Computed values

compound	symmetry	theory	result
V6FePd	Pm-3	r2SCAN	electrons per atom (filled shells, V 3d) 4.0; band centre from the Fermi level (filled shells, V 3d) -1.72 eV; electrons per atom (filled shells, Fe 3d) 6.8; band centre from the Fermi level (filled shells, Fe 3d) -2.45 eV; electrons per atom (filled shells, Pd 4d) 9.0; band centre from the Fermi level (filled shells, Pd 4d) -4.79 eV
Ni5InSi	P4/mmm	r2SCAN	electrons per atom (filled shells, Ni 3d) 8.9; band centre from the Fermi level (filled shells, Ni 3d) -1.61 eV; electrons per atom (filled shells, In 5s) 1.2; band centre from the Fermi level (filled shells, In 5s) -6.66 eV; electrons per atom (filled shells, In 5p) 2.5; band centre from the Fermi level (filled shells, In 5p) -3.64 eV
Ca4Pd2Ag	Cm	r2SCAN	electrons per atom (filled shells, Pd 4d) 9.7; band centre from the Fermi level (filled shells, Pd 4d) -2.89 eV; electrons per atom (filled shells, Ag 4d) 9.9; band centre from the Fermi level (filled shells, Ag 4d) -5.20 eV
Ta5Mn6Al	Immm	r2SCAN	electrons per atom (filled shells, Ta 5d) 4.0; band centre from the Fermi level (filled shells, Ta 5d) -2.71 eV; electrons per atom (filled shells, Mn 3d) 6.0; band centre from the Fermi level (filled shells, Mn 3d) -1.77 eV; electrons per atom (filled shells, Al 3p) 2.5; band centre from the Fermi level (filled shells, Al 3p) -3.33 eV
Ti3Nb2In2	C2/m	r2SCAN	electrons per atom (filled shells, In 5p) 2.5; band centre from the Fermi level (filled shells, In 5p) -2.52 eV
CsAgCl2	P4/nmm	r2SCAN+rVV10	electrons per atom (filled shells, Cs 5p) 6.0; band centre from the valence band top (filled shells, Cs 5p) -7.35 eV; electrons per atom (filled shells, Ag 4d) 9.9; band centre from the valence band top (filled shells, Ag 4d) -2.10 eV; electrons per atom (filled shells, Cl 3p) 5.7; band centre from the valence band top (filled shells, Cl 3p) -2.46 eV
RbAg2AsO4	I-42m	r2SCAN	electrons per atom (filled shells, Rb 4p) 6.0; band centre from the valence band top (filled shells, Rb 4p) -9.95 eV; electrons per atom (filled shells, Ag 4d) 9.9; band centre from the valence band top (filled shells, Ag 4d) -2.12 eV; electrons per atom (filled shells, As 4s) 0.5; band centre from the valence band top (filled shells, As 4s) -9.18 eV
Co5IrTe12	C2/m	r2SCAN+rVV10	electrons per atom (filled shells, Te 5p) 4.1; band centre from the Fermi level (filled shells, Te 5p) -3.27 eV
Ga2TiF6	C2/m	r2SCAN+U+rVV10	electrons per atom (filled shells, F 2p) 5.5; band centre from the valence band top (filled shells, F 2p) -4.38 eV
FeAu3	P4/mmm	r2SCAN	electrons per atom (filled shells, Fe 3d) 6.6; band centre from the Fermi level (filled shells, Fe 3d) -3.31 eV; electrons per atom (filled shells, Au 5d) 9.7; band centre from the Fermi level (filled shells, Au 5d) -4.57 eV
Cu2CdSnTe3S	Cm	r2SCAN+rVV10	electrons per atom (filled shells, Sn 5p) 2.2; electrons per atom (filled shells, Te 5s) 1.8; band centre from the valence band top (filled shells, Te 5s) -11.72 eV; electrons per atom (filled shells, Te 5p) 4.6; band centre from the valence band top (filled shells, Te 5p) -3.17 eV; electrons per atom (filled shells, S 3p) 4.9
C10H8N2O6V2Zn	P-1	r2SCAN+rVV10	electrons per atom (filled shells, N 2p) 3.7; band centre from the valence band top (filled shells, N 2p) -4.29 eV; electrons per atom (filled shells, H 1s) 0.7; band centre from the valence band top (filled shells, H 1s) -5.63 eV; electrons per atom (filled shells, Zn 3d) 9.9; band centre from the valence band top (filled shells, Zn 3d) -4.35 eV